Calculated properties

Q: What does r2SCAN give for an Ag₂MnGeS₄(110) slab (space group I-4) (half a plane of AgMn termination above S)?
A: The occupied surface-state energy relative to the VBM is 0.12 eV and the scalar surface stress ½ Tr f (positive if tensile) is 0.4 N/m.

Q: What does HSE06 give for Fe₅Pb (space group P-3m1)?
A: The elastic constant C13 is 51.40 GPa, the elastic constant C33 is 155.5 GPa, the elastic constant C44 is 44.66 GPa, the maximum atom-resolved spin moment is 3.119 μB, the Voigt-Reuss-Hill Poisson ratio ν_VRH is 0.300 and the longitudinal wave speed c_L in a polycrystal is 4.213 km s⁻¹.

Task: estimate the r2SCAN+U result for Sr4MnTi3O12 (space group Im-3m).
Answer: electron effective mass m* 0.81 m_0

Task: estimate the r2SCAN+U+rVV10 shifted to the HSE06 gap result for Mn₂F₇ (space group C2/c).
Answer: ion-clamped dielectric constant 14.0, zero-frequency electronic birefringence Δn(0) 4.206, optical anisotropy Δn (589 nm) 1.814 and threshold energy for direct absorption of 1 per micrometer 0.57 eV